DFT results

stannite-type copper cobalt tin sulfide / PBE+U / cell length a 5.449 angstrom / c-axis length 10.856 angstrom; vs measured: a = 5.396 Å (tetragonal)
Zr3IrCoNiAl3 (P-6) / r2SCAN meta-GGA / cell length a 7.025 angstrom / c-axis length 3.416 angstrom / density 7.558 g/cm3 / nearest-neighbor distance averaged over all atoms 2.573 angstrom
orthorhombic Ag$_{2}$CuF$_{4}$ (Cmce, #64) / r2SCAN meta-GGA / cell length a 9.225 angstrom / density 5.467 g/cm3 / nearest-neighbor distance averaged over all atoms 2.030 angstrom / shortest Ag nearest-neighbour distance 2.382 angstrom / first-shell Ag bond distance (max.) 2.514 angstrom
tetragonal Mn$_{2}$Fe$_{9}$Co$_{5}$ (P4/mmm, #123) / GGA-PBEsol / cell length a 5.618 angstrom / c-axis length 5.553 angstrom
orthorhombic ZrS$_{5}$ (Cmcm, #63) / r2SCAN+D3(BJ) / cell length a 3.504 angstrom / b lattice parameter 13.15 angstrom / c-axis length 11.57 angstrom / density 3.135 g/cm3 / nearest-neighbor distance averaged over all atoms 2.305 angstrom
rhombohedral SbBSe (R$\bar{3}$m, #166), (0001) biaxial strain, ε = +3% / r2SCAN+rVV10 / cell length a 3.583 angstrom / c-axis length 32.31 angstrom / density 5.867 g/cm3 / nearest-neighbor distance averaged over all atoms 2.508 angstrom / shortest Se nearest-neighbour distance 2.725 angstrom / first-shell Se bond distance (max.) 2.725 angstrom
Ti3MoRu2 (P4/mmm), Au substituting for Ru, 1 in 8 / r2SCAN meta-GGA / cell length a 3.098 angstrom / c-axis length 9.390 angstrom / mean dopant–neighbour distance over the 8 closest atoms 2.745 angstrom / ΔV/V (per-atom volumes) 1.245 %
tetragonal pentavanadium trisilicide (I4/mcm, #140) / AM05 / cell length a 9.302 angstrom / c-axis length 4.669 angstrom; vs measured: a = 9.428, c = 4.756 Å (tetragonal, W5Si3 type, high-temperature phase)
tetragonal ordered Ag$_{2}$S$_{0.5}$Se$_{0.5}$ (P4mm, #99) / HSE06 hybrid DFT / cell length a 5.966 angstrom / c-axis length 4.343 angstrom / density 5.827 g/cm3 / nearest-neighbor distance averaged over all atoms 2.450 angstrom; vs measured: Ag2S0.5Se0.5 (aguilarite, P21/c): density = 7.586 g/cm³ (specific gravity of mineral)
trigonal Ni$_{5}$Cu$_{3}$In$_{4}$ (P3m1, #156), under 12 GPa pressure / r2SCAN meta-GGA / cell length a 4.165 angstrom / c-axis length 10.36 angstrom / density 10.06 g/cm3 / nearest-neighbor distance averaged over all atoms 2.520 angstrom / shortest Cu nearest-neighbour distance 2.469 angstrom / first-shell Cu bond distance (max.) 2.990 angstrom
TaPd2Al (P4/mmm), +2% biaxial strain in the (001) plane / r2SCAN meta-GGA / cell length a 2.944 angstrom / c-axis length 7.041 angstrom / density 11.45 g/cm3 / nearest-neighbor distance averaged over all atoms 2.665 angstrom / shortest Al nearest-neighbour distance 2.599 angstrom / first-shell Al bond distance (max.) 2.944 angstrom
trigonal ordered Sn$_{0.1875}$Ge$_{0.6875}$Si$_{0.125}$ (P3m1, #156), carbon-on-germanium substitution (C$_{\mathrm{Ge}}$) (site 8 of 11), 1 out of 33 / r2SCAN meta-GGA / cell length a 4.072 angstrom / c-axis length 26.81 angstrom / mean dopant–neighbour distance over the 4 closest atoms 2.104 angstrom / ΔV/V (per-atom volumes) -2.352 %